NiAlIrO₆ [P3̄1c] was studied in r2SCAN+U, where its states at the Fermi level per eV per atom of its element (Ni 3d) equals 0.093, its states at the Fermi level per eV per atom of its element (Al 3p) equals 0.014, its states at the Fermi level per eV per atom of its element (Ir 5d) equals 0.86 and its states at the Fermi level per eV per atom of its element (O 2p) equals 0.29.

MgTi [Cmme] was studied in DFT-r2SCAN, where its mean Bader charge (Mg) equals 0.78 e.

Ag2CuVTe4 [P-42m] was studied in r2SCAN+SOC (remark: The undoped crystal's own electrons and holes change the coefficient by 10 μV/K or more up to 10¹⁸ per cm³ at 600 K and up to 10¹⁹ at 900 K, and the second set's often at heavier doping and lower temperature too. Those values hang on the gap, and on giving electrons and holes the same relaxation time. r2SCAN usually makes a gap too narrow), where its undoped Seebeck coefficient (300 K) equals 652 μV/K, its undoped Seebeck coefficient (600 K) equals 378 μV/K and its undoped Seebeck coefficient (900 K) equals 282 μV/K.

Within DFT-r2SCAN, amorphous Mg0.5Ti0.5O1.09N0.27 on GaN (remark: a learned potential made the glass) is found to have an insulator density of 3.396 g/cm³ and an insulator's optical permittivity of 4.610.